{"formula": "tetragonal AlPS4", "sg": "P-42c", "case": "S on the Al site", "xc": "DD-RSH-CAM", "transition level ε(1+/0) measured from the VBM [eV]": 1.30, "donor ionization energy (1+/0) [eV]": 3.45, "acceptor ionization energy (0/1-) [eV]": 1.72, "transition level ε(0/1-) measured down from the CBM [eV]": 3.02}
{"formula": "monoclinic silver zinc fluoride Ag2Zn3F8", "sg": "C2/m", "case": "O substitutional on F, Wyckoff 4i, at 0.1 0 0.67 in direct coordinates", "xc": "r2SCAN with HSE06 band edges", "remark": "further charges may be stable", "acceptor ionization energy (0/1-) [eV]": 2.02, "transition level ε(0/1-) measured down from the CBM [eV]": 1.58}